formula  symmetry  system  experiment  method  remark  result
Al2Gd6GeS14  P3  -  -  r2SCAN  -  ⟨q_Bader⟩(Gd) 1.97 e; ⟨q_Bader⟩(Al) 2.35 e; ⟨q_Bader⟩(Ge) 1.44 e; ⟨q_Bader⟩(S) -1.28 e
NiRh4Pt4 intermetallic  I4/mmm  -  -  r²SCAN + spin-orbit coupling  -  spin magnetization μ₀M 0.47 T
amorphous Ni82P18  -  -  -  r2SCAN  a learned potential made the glass  volumetric mass density 8.281 g/cm³; mean coordination number (MCN) 11.837; mean bond length ⟨d⟩ 2.456 Å; formation energy per atom -0.206 eV per atom
W2MoCo3 intermetallic  Pmm2  (110) face, 4.3 Å film  -  PBEsol  -  surface energy 2.70 J/m^2
Ca2HgF6 (calcium mercury fluoride)  Immm  -  -  LDA  -  E_f -3.56 eV per atom
CrPd9Bi2  P4/mmm  -  -  r2SCAN  -  magnitude of the spin contribution to the chromium magnetic moment in the presence of SOC 3.50 μB
CePa3N4  Cmmm  -  -  r2SCAN  -  E_f -1.78 eV per atom
melilite-type Ca2O7Si2Zn  -  -  -  r2SCAN  signs depend on the cell's orientation  second-harmonic generation coefficient d14 -0.06 pm/V
Ti6RuTeSe  P-62c  -  -  r2SCAN  -  calculated electronic band gap 0.00 eV
BaMgMoF7 (barium magnesium molybdenum fluoride)  P21/c  -  -  HSE06  -  magnitude of the largest Mo magnetic moment within atomic spheres 1.71 μB
HfTaC2  R-3m  -  -  the RPA on formation and cohesion (on r²SCAN's orbitals)  -  formation energy in the random phase approximation -0.94 eV per atom; E_coh (RPA) 8.10 eV per atom
calcite-type iron borate  -  -  -  r²SCAN+U  -  maximal altermagnetic spin-splitting energy 0.37 eV; average AM spin splitting 0.059 eV; energy of the lowest non-altermagnetic order relative to the lowest altermagnetic order 38.1 meV per magnetic atom
ZrTi4Mn intermetallic  C2/m  -  -  r2SCAN  -  rigidity modulus 62.5 GPa; modulus of elasticity 161 GPa; Poisson's ratio (μ) 0.29; ρ_calc 5.56 g/cm³; bulk modulus under hydrostatic loading 125 GPa; universal anisotropic index 0.14
Br8Ge2PuRb  P-1  -  -  r²SCAN+rVV10  -  m_e* at 4° from b 13 m₀; electron effective mass m_e* at 2° from a 23 m₀
DyTiO3Cl  C2/m  at 300 K  -  r2SCAN  -  cubic force at classical thermal amplitudes (% of harmonic) 15; 4ph percentage of the scattering rate of heat-carrying modes 7; percentage contribution of tunneling to thermal conductivity 10
diamond (carbon)  -  -  static permittivity 5.7 (diamond, dc)  r2SCAN  -  static relative permittivity 5.8